formula; symmetry; case; method; remark; result
trigonal Rb3Li2UBr9; P-3m1, No. 164; -; r2SCAN+U; -; band centre from the valence band top (filled shells, Br 4p) -1.70 eV
(11-23)-oriented hexagonal HfNbMn3Al surface; P63mc, No. 186; -; DFT-r2SCAN; -; surface energy 2.30 J/m2
orthorhombic LaAuGa3; Cmcm, No. 63; -; DFT-r2SCAN; -; resistivity times mean free path along worst axis 18.2 ×10⁻¹⁶ Ω m²
hexagonal Ho3Mn3Ga2Si; P-62m, No. 189; -; DFT-r2SCAN; 4f moments left out; "log moment slope with log volume 0.54; hydrostatic bulk modulus 78.8 GPa"
AgCuCdSiTe4; I-4; -; r2SCAN+rVV10; -; "electron mass (in the ab plane) 0.11 m_e; electron mass (along c) 0.11 m_e"
amorphous Si76B24 oxynitride with 12% N; -; -; r2SCAN+rVV10; "a learned potential made the glass; the cells have voids"; "mean Born charge (B) 2.08 e; mean Born charge (N) -1.89 e; mean Born charge (O) -1.62 e; mean Born charge (Si) 3.19 e"
Ba2NbO4; I4/mmm; -; DFT-PBEsol; -; volume 15.7 Å³/atom
wolframite-type magnesium molybdate; -; -; r2SCAN0; -; electronic permittivity 4.03
tetragonal Nb6Ga2C; P4/mmm, No. 123; -; DFT-r2SCAN; -; volume 16.2 Å³/atom
tetragonal LaCo2As2; I4/mmm, No. 139; -; DFT-r2SCAN; -; "shear modulus 55 GPa; Young's modulus 140 GPa"
trigonal Ag3CuAl6; P3m1, No. 156; -; DFT (LDA); -; density of states within about 0.2 eV of the Fermi level 0.309 states/eV per atom
rhombohedral CoAl2Se4; R-3m, No. 166; -; DFT-HSE06; -; calculated band gap 1.99 eV
amorphous Co71P18Y11; -; -; DFT-r2SCAN; a learned potential made the glass; "density 7.342 g/cm³; formation energy -0.261 eV/atom"
PbUO4; Pbcm; -; DFT-r2SCAN; -; "energy above hull 0.0 meV/atom; cohesive energy 5.95 eV/atom; density 9.20 g/cm³; formation energy with spin-orbit coupling -2.650 eV/atom"
monoclinic MgAl2Br8; C2/c, No. 15; -; r2SCAN+rVV10 shifted to the HSE06 gap; -; "refractive index at long wavelengths 1.80; electronic permittivity 3.24; refractive index at 589 nm 1.83; birefringence at long wavelengths 0.024; birefringence at 589 nm 0.027; Abbe number 36"
CuIn6Sb2; P-62m; P-62m order with 42% unlike pairs; DFT-PBEsol; -; "density of states within about 0.4 eV of the Fermi level 0.448 states/eV per atom; energy relative to the P-62m order with 50% unlike pairs 55.30 meV/atom"